At the DFT-r2SCAN level, Al₂F₇Rb (No. 10) shows a field gradient Vzz (Rb) of -6.98 ×10²¹ V/m², a field gradient's asymmetry (Rb) of 0.92, a quadrupole coupling size (Rb) of 22.5 MHz, a highest NQR line (Rb) of 12.8 MHz, a field gradient Vzz (Al) of -1.76 ×10²¹ V/m² and a field gradient's asymmetry (Al) of 0.17.
According to rev-vdW-DF2, Au₃Sc₂Y (No. 123) has a density of states within about 0.2 eV of the Fermi level of 0.736 states/eV per atom.
At the DFT-r2SCAN level, GeSi₅ (No. 119) shows a formation energy of 0.0 eV per atom.
According to DFT-r2SCAN, AuLaSrZn (No. 99) has an electrons per atom (filled shells, La 5d) of 2.7, a band centre from the Fermi level (filled shells, La 5d) of -1.99 eV, an electrons per atom (filled shells, La 4f) of 0.2, a band centre from the Fermi level (filled shells, La 4f) of -1.60 eV, an electrons per atom (filled shells, Au 5d) of 9.7 and a band centre from the Fermi level (filled shells, Au 5d) of -4.72 eV.
According to DFT-r2SCAN, InMgY (No. 194) has a field gradient Vzz (Y) of -6.19 ×10²¹ V/m², a field gradient's asymmetry (Y) of 0.00, a field gradient Vzz (Mg) of 1.85 ×10²¹ V/m², a field gradient's asymmetry (Mg) of 0.00, a quadrupole coupling size (Mg) of 8.91 MHz and a highest NQR line (Mg) of 2.67 MHz.
At the DFT-r2SCAN level, Ag₄Ga₂Mg₃ (No. 12) shows a wavelength (dip in reflectance) of 640 nm and a reflectance (dip in reflectance) of 71 %.
At the DFT-HSE06 level, OSb₂Sr₂Zn₂ (0001) (No. 194) (Zn termination above Sb, from the bulk band edges) shows a surface ionization energy of 4.8 eV.
According to r2SCAN+rVV10, Pm-3m LaZn(100) on Pnma Ru4Si3(001) has a work of separation of 3.31 J/m², a shortest distance across of 2.46 Å and a contact potential of -0.423 eV.